{"formula": "TaNb6Ga", "sg": "Pm-3", "xc": "r2SCAN", "remark": "metallic, and in good metals electrons carry most of the heat", "ratio of bulk to shear moduli (K/G)": 2.51, "longitudinal sound velocity [km s⁻¹]": 5.37, "transverse wave speed cT [km s⁻¹]": 2.74, "average elastic wave velocity vm [km s⁻¹]": 3.07, "ΘD [K]": 350, "lower limit of lattice thermal conductivity [W/(m K)]": 0.89}
{"formula": "Mn3Co4Si", "sg": "Im-3m", "xc": "r2SCAN", "compression modulus [GPa]": 221}
{"formula": "Bi2O2(SO4)", "sg": "C2/c", "case": "interstitial Bi", "xc": "r2SCAN with HSE06 band edges", "E(3+/+) - E_VBM [eV]": 1.98, "E_CBM - E(3+/+) [eV]": 2.05, "E(+/−) - E_VBM [eV]": 3.18}
{"formula": "LaScAl2", "sg": "P4/mmm", "xc": "r2SCAN", "ε2^inter(0.5 eV)": 8.8, "ε2^inter(0.75 eV)": 27, "ε2^inter(1 eV)": 36, "ε2^inter(1.25 eV)": 36, "ε2^inter(1.5 eV)": 37, "ε2^inter(2 eV)": 26}